{"formula": "Ti3Zn", "sg": "Pm-3n", "xc": "r2SCAN", "unscreened Drude plasma frequency ħω_p [eV]": 2.45, "position of the lowest plasmon resonance [eV]": 16.51, "quasi-static Q_LSPR (−ε1/ε2) at 633 nm": 0.37, "percentage of solar radiation absorbed by an opaque slab [%]": 34, "visible light transmission (VLT) through a 10 nm film [%]": 21, "mean interband ε″ (800–2500 nm)": 61}